DFT results

formula; symmetry; system; functional; result
3R-AgRhO2; -; temperature: 300; r²SCAN; "largest principal value of the r2SCAN BTE lattice thermal conductivity tensor at 300 K 72.91 W m-1 K-1; isotopically pure average lattice thermal conductivity at 300 K (r2SCAN, BTE) 62.26 W m-1 K-1; 4ph scattering rate Γ_4ph normalised by the total rate for heat-carrying modes at 300 K (BTE with r2SCAN force constants) 16 %; Λ at κ_cum/κL = 0.5 (r2SCAN phonon BTE, 300 K) 91.2 nm; lattice thermal conductivity along the a axis at 300 K from the Boltzmann transport equation with r2SCAN 72.91 W m-1 K-1; κ_lat,b (300 K, BTE, r2SCAN) 72.91 W m-1 K-1"
LiBeAs; P4/nmm; temperature: 300, grain: 50; r²SCAN; "largest principal value of the r2SCAN BTE lattice thermal conductivity tensor at 300 K 10.53 W m-1 K-1; isotopically pure average lattice thermal conductivity at 300 K (r2SCAN, BTE) 8.65 W m-1 K-1; 4ph scattering rate Γ_4ph normalised by the total rate for heat-carrying modes at 300 K (BTE with r2SCAN force constants) 9 %; Λ at κ_cum/κL = 0.5 (r2SCAN phonon BTE, 300 K) 19.2 nm; lattice thermal conductivity along the a axis at 300 K from the Boltzmann transport equation with r2SCAN 10.53 W m-1 K-1; κ_lat,b (300 K, BTE, r2SCAN) 10.53 W m-1 K-1"
K5AuO2I2; Pbam; temperature: 300; r²SCAN; "largest principal value of the r2SCAN BTE lattice thermal conductivity tensor at 300 K 0.97 W m-1 K-1; isotopically pure average lattice thermal conductivity at 300 K (r2SCAN, BTE) 0.91 W m-1 K-1; 4ph scattering rate Γ_4ph normalised by the total rate for heat-carrying modes at 300 K (BTE with r2SCAN force constants) 11 %; Λ at κ_cum/κL = 0.5 (r2SCAN phonon BTE, 300 K) 11.9 nm"
spinel MgRh2O4; -; temperature: 300, grain: 20; r²SCAN; "largest principal value of the r2SCAN BTE lattice thermal conductivity tensor at 300 K 55.96 W m-1 K-1; isotopically pure average lattice thermal conductivity at 300 K (r2SCAN, BTE) 56.25 W m-1 K-1; 4ph scattering rate Γ_4ph normalised by the total rate for heat-carrying modes at 300 K (BTE with r2SCAN force constants) 3 %; Λ at κ_cum/κL = 0.5 (r2SCAN phonon BTE, 300 K) 205.1 nm"